amorphous Sb25Se75 / r²SCAN+rVV10 / mass density (ρ): 4.930 g/cm^3 / avg. bond length: 2.571 Å / energy of formation from the elements: -0.069 eV per atom
Ba2AuSn16 (Fd-3m) / r2SCAN / calculated density: 5.64 g/cm^3 / formation energy with respect to competing phases: 45 meV atom⁻¹ / cohesive energy per atom: 3.35 eV per atom / density of states at the Fermi level: 0.18 per eV per atom
ordered Cd0.5Hg0.5Te (Pmn2_1) / PBEsol / calculated density: 6.483 g/cm^3 / mean nearest-neighbour (NN) spacing: 2.791 Å / a: 4.612 Å / b-axis length: 7.930 Å / length of lattice vector c: 7.959 Å / average nearest-neighbor distance around Cd (CN = 4): 2.822 Å
amorphous Si62Na25Al13 oxide / r²SCAN+rVV10 (remark: a learned potential made the glass) / mass density (ρ): 2.395 g/cm^3 / E-modulus: 60.333 GPa / average coordination number of the cations: 4.266 / avg. bond length: 1.876 Å / energy of formation from the elements: -2.894 eV per atom
Rh3Fe (P63/mmc) / PBEsol / calculated density: 11.58 g/cm^3 / mean nearest-neighbour (NN) spacing: 2.617 Å / a: 5.325 Å / length of lattice vector c: 4.258 Å / average nearest-neighbor distance around Fe (CN = 12): 2.639 Å
Zr3Ta3C (Fd-3m) / r2SCAN / calculated density: 10.72 g/cm^3 / formation energy with respect to competing phases: 124 meV atom⁻¹ / cohesive energy per atom: 7.13 eV per atom / density of states at the Fermi level: 1.21 per eV per atom
Al5Mo7N14 (C222_1) / r2SCAN / calculated density: 6.68 g/cm^3 / formation energy with respect to competing phases: 48 meV atom⁻¹ / cohesive energy per atom: 5.73 eV per atom / density of states at the Fermi level: 0.14 per eV per atom
Cu3Ga3Al2P2Se6 (I-43m) / r²SCAN+rVV10 / calculated density: 4.87 g/cm^3 / formation energy with respect to competing phases: 13 meV atom⁻¹ / cohesive energy per atom: 3.89 eV per atom
ZrNbReSiO10 (P4_2) / r2SCAN / calculated density: 5.02 g/cm^3 / formation energy with respect to competing phases: 191 meV atom⁻¹ / cohesive energy per atom: 6.29 eV per atom
YScO3 (Pnma) / r2SCAN / calculated density: 4.92 g/cm^3 / formation energy with respect to competing phases: 16 meV atom⁻¹; vs expt.: density = 4.931 g/cm³ (perovskite, from unit-cell volume)
TiTaN3 (P6_3/mmc) / r2SCAN / calculated density: 6.63 g/cm^3 / formation energy with respect to competing phases: 215 meV atom⁻¹ / cohesive energy per atom: 6.66 eV per atom / density of states at the Fermi level: 0.18 per eV per atom
HfTeF2 (Pmmn) / r2SCAN / calculated density: 9.358 g/cm^3 / mean nearest-neighbour (NN) spacing: 2.474 Å / a: 3.833 Å / b-axis length: 5.258 Å / length of lattice vector c: 6.059 Å / average of the 6 shortest interatomic distances from the Hf site: 2.311 Å
amorphous tin-silicon-tellurium (15 at.% Sn, 46 at.% Si and 39 at.% Te) / r²SCAN+rVV10 (remark: a learned potential made the glass) / mass density (ρ): 4.56 g/cm^3
SrPd2Si (Cmcm) / r2SCAN (remark: elastically unstable) / calculated density: 6.59 g/cm^3
Hf2InB (P6_3/mmc) / r2SCAN / calculated density: 10.55 g/cm^3 / formation energy with respect to competing phases: 60 meV atom⁻¹ / cohesive energy per atom: 5.84 eV per atom / density of states at the Fermi level: 0.48 per eV per atom
amorphous Ti-Nb-Hf-O (cation ratio Ti:Nb:Hf = 60:26:14) / r²SCAN+rVV10 (remark: a learned potential made the glass) / mass density (ρ): 4.935 g/cm^3 / E-modulus: 111.582 GPa / average coordination number of the cations: 5.814 / avg. bond length: 1.981 Å / energy of formation from the elements: -3.225 eV per atom
La4NiSi3 (Pmm2) / r2SCAN / calculated density: 5.71 g/cm^3
amorphous germanium-antimony-selenium (10 at.% Ge, 11 at.% Sb and 79 at.% Se) / r²SCAN+rVV10 (remark: a learned potential made the glass) / mass density (ρ): 4.47 g/cm^3
HgSiSe3 (C222_1) / r2SCAN / calculated density: 5.57 g/cm^3 / formation energy with respect to competing phases: 17 meV atom⁻¹ / cohesive energy per atom: 2.95 eV per atom
Sc6Ru5Zn (Immm) / r2SCAN / calculated density: 7.03 g/cm^3 / formation energy with respect to competing phases: -16 meV atom⁻¹ / cohesive energy per atom: 5.35 eV per atom / density of states at the Fermi level: 0.49 per eV per atom
amorphous arsenic-selenium-sulfur (34 at.% As, 32 at.% Se and 34 at.% S) / r²SCAN+rVV10 (remark: a learned potential made the glass) / mass density (ρ): 3.68 g/cm^3
LaSi2 (lanthanum disilicide) (P6/mmm) / r2SCAN / calculated density: 4.98 g/cm^3 / formation energy with respect to competing phases: 33 meV atom⁻¹ / cohesive energy per atom: 5.09 eV per atom / density of states at the Fermi level: 0.69 per eV per atom; vs expt.: LaSi2 (tetragonal, ThSi2 type, I41/amd): density = 5 g/cm³
Pb4ZnS4Se (R3m) / HSE06 / calculated density: 7.192 g/cm^3 / mean nearest-neighbour (NN) spacing: 2.789 Å / a: 4.116 Å / length of lattice vector c: 52.00 Å / average of the 6 shortest interatomic distances from the Zn site: 2.760 Å
amorphous gallium-germanium-selenium-sulfur (8 at.% Ga, 16 at.% Ge, 49.4 at.% Se and 26.6 at.% S) / a learned potential / mass density (ρ): 3.572 g/cm^3 / total atomic number density: 33.225 atoms/nm³ / average number of nearest neighbors per atom: 2.511